PET-OMAD-S (machine-learned potential) gives Be2SeS (P-4m2) a conventional cell volume of 61.95 Å³, a number of formula units Z of 1 and a volume per atom of 15.49 Å³.
DFT (PBE) predicts that L1₂-ordered AgPd₃ has a conventional cell volume of 63.44 Å³ and a number of formula units Z of 1.
DFT (PBEsol) predicts that Si₃C (R3̄m, No. 166) has a conventional cell volume (hexagonal axes) of 346.6 Å³ and a number of atoms in the cell of 24.
DFT (PBEsol) predicts that Cs6RbKAg4P4 (Cm) has a conventional cell volume of 1031 Å³ and a number of atoms in the cell of 32.